First-principles data

According to DFT (r2SCAN), Ga3Ni13Ho6 (P-3m1, #164) has a ρ of 10.04 g/cm³, a formation energy ΔE_cp relative to the most competing phases of 47 meV per atom and a N(E_F) of 0.69 per eV per atom. At the r2SCAN + SOC level, Co2NiGe (I4/mmm) shows a magnetic polarization J (spin only) of 0.91 T. At the r2SCAN+rVV10 level, a film of hexagonal BN(0001) on trigonal BaMg2As2(10-11) shows a W_sep of 0.343 J m-2, a minimum distance across the interface d_min of 2.88 Å and an interfacial dipole of -0.630 eV. At the DFT (r2SCAN) level, IrCoSe6 (P-1, #2) shows a Co 3d electron count per atom (filled states) of 7.8, a band center ε_3d − E_F of occupied Co states of -2.18 eV, an Ir 5d electron count per atom (filled states) of 7.7, a band center ε_5d − E_F of occupied Ir states of -3.32 eV, a Se 4p electron count per atom (filled states) of 4.2 and a band center ε_4p − E_F of occupied Se states of -3.95 eV. At the r2SCAN+rVV10 level, a film of hexagonal MoC(10-10) on orthorhombic IrSi(011) shows a W_sep of 3.13 J m-2, a minimum distance across the interface d_min of 1.81 Å and a Φ(MoC) − Φ(IrSi) of 0.74 eV. According to r2SCAN+rVV10 with HSE06 band edges, Li on Zn's site in MgZnSe2 (Pmn21) (remark: further charges may be stable) has a PL FWHM (300 K, electron capture, initial charge 0) of 0.40 eV. According to HSE06 + SOC, mobile holes (h⁺) in Sn4IrLi (I4/mcm, #140) has a Seebeck coefficient (1e+18 cm⁻³ doping, 600 K) of -19 μV/K, a Seebeck coefficient (1e+19 cm⁻³ doping, 600 K) of -19 μV/K, a Seebeck coefficient (1e+20 cm⁻³ doping, 600 K) of -14 μV/K and a Seebeck coefficient (1e+21 cm⁻³ doping, 600 K) of 28 μV/K. At the r2SCAN+rVV10 level, a randomly mixed alloy of PbxGe1−xSe (x = 0.933) (Fm-3m, #225) shows an energy of mixing of 6.8 meV per atom, an enthalpic interaction parameter of 0.220 eV per shared site, a ρ of 8.02 g/cm³ and a volume expansion relative to Vegard's rule of 0.9 %. According to r2SCAN with HSE06's shift, a-InSnOx (In:Sn = 89:11) (remark: a learned potential made the glass) has a n at 633 nm of 2.144. According to DFT (r2SCAN), the neutral O vacancy (site 2 of 3) in Cr3Ca2O8 (C2/m, #12) (26-atom simulation cell) has a largest displacement of a host atom of 0.370 Å. According to DFT (r2SCAN), the O 1s core level of Sr2MgGe2O7 (P-421m) (reference: IrO2, in space group 136) has a binding energy with respect to the top of the valence band of 528.17 eV, a chemical shift of the core level of -1.83 eV, an initial-state component of the XPS chemical shift of -4.06 eV and a core-level shift due to final-state effects of 2.22 eV. At the DFT (r2SCAN) level, Hf2S3 (Cc) shows a cell volume per atom of 19.9 Å^3/atom.